strontium magnesium palladium germanide (SrMgPd2Ge2) (P-3m1); DFT (r2SCAN); modulus of the magnesium nuclear quadrupole coupling e²Qq/h: 6.88 MHz; highest nuclear quadrupole resonance frequency of magnesium: 2.06 MHz; electric field gradient (EFG) Vzz at palladium nuclei: 2.60 ×10²¹ V/m²; η of the EFG at Pd: 0.00; modulus of the palladium nuclear quadrupole coupling e²Qq/h: 41.4 MHz; highest nuclear quadrupole resonance frequency of palladium: 12.4 MHz
lanthanum magnesium copper germanide (LaMgCuGe2) (I-4m2); DFT (r2SCAN); modulus of the magnesium nuclear quadrupole coupling e²Qq/h: 3.56 MHz; highest nuclear quadrupole resonance frequency of magnesium: 1.07 MHz; electric field gradient (EFG) Vzz at copper nuclei: -0.67 ×10²¹ V/m²; η of the EFG at Cu: 0.00; modulus of the copper nuclear quadrupole coupling e²Qq/h: 3.58 MHz; highest nuclear quadrupole resonance frequency of copper: 1.79 MHz